DFT results

Calculations on cubic CdNdNi4 [No. 216] with r2SCAN yield a site-projected moment m(Nd), neglecting 4f moments of -0.05 Bohr magnetons and a site-projected moment m(Ni), neglecting 4f moments of 0.24 Bohr magnetons.